DFT results

Sb2Se2S in R-3m was studied in r2SCAN+D4, where its M$_{tot}$ equals 0.00 μB per formula unit.

Within r²SCAN, SrIn2Ga2 in I4/mmm is found to have a M$_{tot}$ of 0.00 μB per formula unit.

Within r²SCAN, HfTaB3 in Cmcm is found to have a M$_{tot}$ of 0.00 μB per formula unit.

Within r2SCAN+U+rVV10, Tl2GaVCl6 in P-1 is found to have a M$_{tot}$ of 0.00 μB per formula unit.